compound & space group & functional & result \\
\hline
HfPd & P4/nmm & DFT-r2SCAN & volume of the conventional unit cell (4 atoms) 72.66 Å³ \\
LaP2Rh2 & I4/mmm & PET-OMAD-S (machine-learned potential) & volume of the conventional unit cell 332.1 Å³; number of atoms in the cell 20; volume per atom 16.61 Å³ \\
NdNi4In & F-43m & AM05+U & volume of the conventional unit cell (24 atoms) 347.3 Å³ \\
As8CsLaRu8Sr2 & P4/mmm & DFT-r2SCAN & volume of the conventional unit cell (Z = 1) 417.8 Å³ \\
Ag2Se3SnTeZn & Cm & HSE12 & volume of the conventional unit cell (16 atoms) 444.5 Å³ \\
CdCsH3 & Pm-3m & DFT-PBEsol & volume of the conventional unit cell (Z = 1) 75.85 Å³ \\
CoIr8 & I4/mmm & CHGNet 0.3.0 (machine-learned potential) & volume of the conventional unit cell 254.1 Å³; number of formula units Z 2; volume per atom 14.12 Å³ \\
Mg3O8Sc2Si & Cm & MACE-MPA-0+D3(BJ) (machine-learned potential) & volume of the conventional unit cell 307.4 Å³; number of formula units Z 2 \\